First-principles data

r²SCAN run on AlIn₂PAs₂ in I-4m2, neutral indium vacancy, 30-atom cell finished: mean radial displacement of the defect's first coordination shell (positive outward) = -0.243 Å, maximum displacement of a host atom from its unrelaxed position = 0.309 Å
r²SCAN run on NbWRuCo5 in Pmm2, neutral W-on-Ru antisite, 32-atom cell finished: mean radial displacement of the defect's first coordination shell (positive outward) = 0.017 Å, maximum displacement of a host atom from its unrelaxed position = 0.063 Å
r²SCAN run on Ta6RhPt5 in Immm, neutral Rh-on-Ta antisite (next to 6 Pt, 2 Rh and 4 Ta), 36-atom cell finished: mean radial displacement of the defect's first coordination shell (positive outward) = -0.026 Å, maximum displacement of a host atom from its unrelaxed position = 0.078 Å
r²SCAN run on MoNi7 in Fm-3m, neutral Mo vacancy, 32-atom cell finished: mean radial displacement of the defect's first coordination shell (positive outward) = -0.041 Å, maximum displacement of a host atom from its unrelaxed position = 0.041 Å
r²SCAN run on Ti3Mo3Al2 in R32, neutral Ti-on-Al antisite, 32-atom cell finished: mean radial displacement of the defect's first coordination shell (positive outward) = 0.007 Å, maximum displacement of a host atom from its unrelaxed position = 0.047 Å
r²SCAN run on ordered InP₀.₇₅Sb₀.₂₅ in P1, neutral indium vacancy (site 3 of 4), 32-atom cell finished: mean radial displacement of the defect's first coordination shell (positive outward) = -0.393 Å, maximum displacement of a host atom from its unrelaxed position = 0.630 Å
r²SCAN run on Zn₄CaGe₃ in P4/mmm, neutral germanium vacancy (8-fold site), 32-atom cell finished: mean radial displacement of the defect's first coordination shell (positive outward) = -0.273 Å, maximum displacement of a host atom from its unrelaxed position = 0.274 Å
r²SCAN run on Cu₂LiCsBr₄ in I222, neutral copper vacancy, 32-atom cell finished: mean radial displacement of the defect's first coordination shell (positive outward) = -0.615 Å, maximum displacement of a host atom from its unrelaxed position = 1.227 Å
r²SCAN run on RhIr₃ in C2/m, neutral iridium vacancy (site 2 of 3), 32-atom cell finished: mean radial displacement of the defect's first coordination shell (positive outward) = -0.021 Å, maximum displacement of a host atom from its unrelaxed position = 0.043 Å
GGA-PBEsol run on Fe₄ZnMnO₈ in F-43m, neutral iron vacancy, 28-atom cell finished: mean radial displacement of the defect's first coordination shell (positive outward) = 0.170 Å, maximum displacement of a host atom from its unrelaxed position = 0.282 Å
r²SCAN run on SnNb₂Ti in P4₂/mmc, neutral tin antisite on the niobium site, 32-atom cell finished: mean radial displacement of the defect's first coordination shell (positive outward) = 0.054 Å, maximum displacement of a host atom from its unrelaxed position = 0.160 Å
r²SCAN run on MgPb3S3Se in P1, neutral Pb vacancy (site 1 of 3), 32-atom cell finished: mean radial displacement of the defect's first coordination shell (positive outward) = 0.093 Å, maximum displacement of a host atom from its unrelaxed position = 0.141 Å